formula	symmetry	theory	remark	result
CrMnO₄	Cmcm	r2SCAN0	not the ground state	net magnetic moment 5.00 μB/formula unit
CsV₅Se₈	C2/m	r2SCAN meta-GGA	-	magnetic moment 10.00 μB per formula unit
LaCdO	P4/nmm	r2SCAN meta-GGA	-	magnetic moment 0.00 μB/formula unit
TiCuGe	P4/nmm	r2SCAN meta-GGA	-	total magnetic moment 0.00 μB per formula unit
Y₂ZnSi₃	Imm2	r2SCAN meta-GGA	-	total magnetic moment 0.00 μB per formula unit
Y2NiAl	Amm2	r2SCAN meta-GGA	-	magnetic moment per formula unit 0.00 μB
Co₆BSn₂	P-62m	MVS	another spin order may be lower	magnetic moment per formula unit 7.70 μB
Cs₂MgMnF₆	R3m	r2SCAN meta-GGA	-	magnetic moment 0.00 μB/formula unit
CoRu₂O₆	P-31m	r2SCAN+U+rVV10	-	magnetic moment per formula unit 3.00 μB
CaRhSi	P4/nmm	r2SCAN meta-GGA	-	magnetic moment 0.00 μB per formula unit
B₂₆P₃	P-1	r2SCAN meta-GGA	-	magnetic moment 0.00 μB per formula unit
K₂Mn₆O₁₃	C2/m	r2SCAN meta-GGA	another spin order may be lower	magnetic moment 18.00 μB per formula unit
Ce₂Ti₂SiO₉	C2/m	r2SCAN+U	-	total spin moment per formula unit 0.00 μB
Zr₃CoGa₃	Cmcm	r2SCAN meta-GGA	-	total magnetic moment 0.00 μB per formula unit
Ni₂Se₃O₈	C2/c	PBE+U	-	total magnetic moment 0.00 μB per formula unit
BiMn₂SbO₆	R3	DFT-LDA	another spin order may be lower	magnetic moment 8.0 μB/formula unit
Cr₃RhB₃	Cmcm	r2SCAN meta-GGA	-	total spin moment per formula unit 0.00 μB
thallium nickelate	R3c	r2SCAN meta-GGA	another spin order may be lower	net moment per formula unit 1.0 μB
Gd₂Ni₂O₇	Fd-3m	r2SCAN meta-GGA	the magnetic order is undecided	net magnetic moment 0.00 μB/formula unit
BaZn	R-3m	optB86b-vdW	-	net magnetic moment 0.00 μB per formula unit
gallium antimonate	Cmmm	GGA-PBEsol	-	net moment per formula unit 0.00 μB
Pd₂AsI₂	R3m	GGA-PBE	-	magnetic moment 0.00 μB per formula unit
HgAl2S4	I-4	r2SCAN+rVV10	-	magnetic moment 0.00 μB per formula unit
Ca₄Al₆O₁₂(O₂)	Fmm2	HSE06 hybrid DFT	-	magnetic moment 0.00 μB/formula unit